{"formula": "KN3", "sg": "R-3m, rhombohedral", "xc": "PET-OMat-S (machine-learned potential)", "unit cell volume (hexagonal axes) [Å³]": 255.5, "number of formula units Z": 3, "volume per atom [Å³]": 21.30}
{"formula": "MnSb4", "sg": "C2/m", "xc": "PBE", "unit cell volume (10 atoms) [Å³]": 276.2}
{"formula": "Sc3C2", "sg": "R-3c, rhombohedral", "xc": "OFR2", "unit cell volume (hexagonal axes, 30 atoms) [Å³]": 452.7, "volume per atom [Å³]": 15.09}
{"formula": "Na2CeWN4", "sg": "Pmn21", "xc": "r²SCAN", "unit cell volume (16 atoms) [Å³]": 255.4, "volume per atom [Å³]": 15.96}